First-principles data

crystal & symmetry & functional & remark & result \\
\hline
TiRuTe & F-43m & HSE & - & unit cell volume 222.5 Å³; number of atoms in the cell 12; volume per atom 18.54 Å³ \\
TaNbAs4 & P1 & GAM & - & cell volume (6 atoms) 107.6 Å³ \\
Li2MgBr4 & Cmmm, orthorhombic & r²SCAN & - & volume of the unit cell 331.9 Å³; number of atoms in the cell 14 \\
FeAuPdMn & I-4m2 & PET-OMat-S (machine-learned potential) & - & cell volume V (Z = 2) 118.0 Å³ \\
calcite-type InBO3 & R-3c, rhombohedral & MS1 & - & unit cell volume (hexagonal axes) 319.9 Å³; number of atoms in the cell 30 \\
Sb2SSeI2 & Pmn21, orthorhombic & PBE+D3(BJ) & - & unit cell volume (12 atoms) 357.6 Å³ \\
Rb6K2Pd3Sb8 & C2/m, monoclinic & r²SCAN+rVV10 & - & conventional cell volume 1339 Å³; number of formula units Z 2 \\
FeSb2 & Pnnm, orthorhombic & r²SCAN & - & conventional cell volume (Z = 2) 126.8 Å³ \\
Al13Ti3O21 & R-3, rhombohedral & r²SCAN & - & cell volume (hexagonal axes) 1987 Å³; number of formula units Z 6 \\
Fe & I4/mmm, tetragonal & PET-OMat-S (machine-learned potential) & doubtful & volume of the conventional unit cell (2 atoms) 20.66 Å³ \\
Zn3Te2S & Cmc21 & GGA-PBEsol & - & cell volume (24 atoms) 593.6 Å³; volume per atom 24.73 Å³ \\
CuRhO2 & R-3m, rhombohedral & r²SCAN+U & - & unit cell volume (hexagonal axes) 124.1 Å³; number of atoms in the cell 12; volume per atom 10.34 Å³ \\
Zr2Cu3AgGe4 & C222, orthorhombic & r²SCAN & - & volume of the conventional unit cell 322.7 Å³; number of formula units Z 2; volume per atom 16.13 Å³ \\
Zr2SiGeO8 & Imm2, orthorhombic & GGA-PBEsol & - & unit cell volume 256.7 Å³; number of formula units Z 2 \\
Ge3Te4 & C2/m & r²SCAN & - & volume of the unit cell (Z = 2) 451.1 Å³ \\
ScAgGa & P-6m2, hexagonal & mBEEF & - & volume of the unit cell (3 atoms) 56.42 Å³ \\